DFT results

* Al3Cu2CoTaScLi (Pm, #6): DFT (r2SCAN) density of states within about 0.2 eV of the Fermi level 0.646 states/eV per atom, shear modulus (Hill average) 47.50 GPa, Young's modulus (Hill average) 124.3 GPa, Poisson's ratio (Hill average) 0.308, longitudinal speed of sound in a polycrystal 5.285 km/s, transverse speed of sound in a polycrystal 2.782 km/s
* Zn5Pd6Fe (C2/m, #12): DFT (r2SCAN) electrons per atom (filled shells, Fe 3d) 6.5, band centre from the Fermi level (filled shells, Fe 3d) -3.57 eV, electrons per atom (filled shells, Pd 4d) 9.5, band centre from the Fermi level (filled shells, Pd 4d) -3.41 eV, electrons per atom (filled shells, Zn 3d) 10, band centre from the Fermi level (filled shells, Zn 3d) -7.50 eV
* umangite (Cu3Se2): DFT (r2SCAN) site moments (Se) 0.08 μB
* SnGa2Se4 (Cccm, #66), (011) facet, terminated by 2 Se over Ga, from the bulk band edges: hybrid DFT (HSE06) surface electron affinity 4.1 eV
* Ta2O5 (Pmmn), -1% uniaxial strain along [001]: DFT (PBEsol) highest zone-centre vibration of the computed cell 992.0 cm⁻¹, energy relative to the unstrained cell 2.040 meV/atom, uniaxial stress, positive in tension -5.714 GPa
* B2 IrSc (Pm-3m, #221): DFT (r2SCAN) shear modulus 84 GPa, Young's modulus 218 GPa
* NbKRbBr6 (P-31c, #163): r2SCAN+rVV10 formation energy -1.4 eV per atom
* ZnPdYGe2 (I-4m2, #119): BEEF-vdW density of states within about 0.2 eV of the Fermi level 0.222 states/eV per atom
* 8H-silicon carbide, B_Si, Wyckoff position 2b at (1/3, 2/3, 0.75), growth conditions that minimize the defect formation energy: r2SCAN with HSE06 band edges (remark: further charges may be stable) formation energy with Fermi level at valence band top (charge -1) 2.96 eV
* K2CeCu2Se4 (C2/m): hybrid DFT (HSE06) theoretical least direct gap 1.29 eV, theoretical band gap with spin-orbit coupling 0.97 eV, theoretical least direct gap with spin-orbit coupling 1.18 eV
* GeAt4O12 (P-1, #2), W_At, 2i site at (0.49, 0.78, 0.73): r2SCAN with HSE06 band edges zero phonon line (hole capture at charge -1) 1.87 eV, relaxation energy (hole capture at charge -1) 0.82 eV, mean phonon energy (hole capture at charge -1) 47 meV, lower bound on the Huang Rhys factor (hole capture at charge -1) 17.5, classical barrier to nonradiative capture (hole capture at charge -1) 0.34 eV, emission peak if radiative (hole capture at charge -1) 1.05 eV
* La6Ge2TeSe3 (C2/m, #12): r2SCAN+rVV10 elastic constant (C44) 66.8 GPa, elastic constant (C55) 29.9 GPa, elastic constant (C66) 26.9 GPa, elastic constant (C15) 19.1 GPa, elastic constant (C25) -9.3 GPa, elastic constant (C35) -6.6 GPa